Computed values

Compound; Symmetry; Theory; Result
Ni9Ge; P4/m; r2SCAN meta-GGA; unit-cell volume (10 atoms) 107.3 Å³
AlH3; Pnnm; PET-OMat-S+D3(BJ) (machine-learned potential); "unit-cell volume 223.2 Å³; number of atoms in the cell 24"
NbSe3; P21/m; r2SCAN+D4; "unit-cell volume 527.0 Å³; number of atoms in the cell 24"
IrPd4RuSi3; Amm2; N12; unit-cell volume (18 atoms) 250.5 Å³
wurtzite CdSe; P63mc; DFT-LDA; unit-cell volume (4 atoms) 110.2 Å³
Au9SrZn3; C2/m; r2SCAN meta-GGA; "unit-cell volume 472.4 Å³; number of atoms in the cell 26"
Al5C5Y2; P-6m2; r2SCAN meta-GGA; "unit-cell volume (Z = 1) 160.8 Å³; volume per atom 13.40 Å³"
CuNbRh2; P4/mmm; OFR2; "unit-cell volume 55.49 Å³; number of formula units Z 1"
AlCuTe2; I-42d; r2SCAN meta-GGA; "unit-cell volume 437.9 Å³; number of atoms in the cell 16"
Mn2NiBe3; P63/mmc; DFT (PBE); "unit-cell volume (Z = 2) 115.7 Å³; volume per atom 9.640 Å³"
BeSiTe4Tl2; Fmm2; PET-OMat-S (machine-learned potential); "unit-cell volume 2926 Å³; number of formula units Z 12"
Al15GdPm4; R-3m; PBE+U; "unit-cell volume (hexagonal axes, 60 atoms) 1220 Å³; volume per atom 20.33 Å³"